First-principles data

compound & symmetry & method & remark & result \\
\hline
palladous nitrate & #14 & r²SCAN+rVV10 with HSE06 band edges & only lower bounds & p-type pinning energy E_pin(p) − E_VBM -1.11 eV \\
Nd10S19 & P42/n & r²SCAN with HSE06 band edges & - & p-type pinning energy E_pin(p) − E_VBM -0.10 eV; depth of the n-type pinning level below E_C -0.22 eV \\
AlHg₂CuTe₄ & #31 & r²SCAN+rVV10 with HSE06 band edges & - & p-type pinning energy E_pin(p) − E_VBM 0.06 eV; depth of the n-type pinning level below E_C 0.40 eV \\
MgCaGe₂O₆ & #15 & r²SCAN with HSE06 band edges & - & p-type pinning energy E_pin(p) − E_VBM 1.57 eV; depth of the n-type pinning level below E_C 0.39 eV \\